Simulation summary

Task: estimate the MS-B86bl result for the (0 1 0) facet of ZrRhAs (Pnma, #62) (3.9 Å thick film).
Answer: density of states N(E) averaged over approximately EF ± 0.2 eV 0.726 states/eV per atom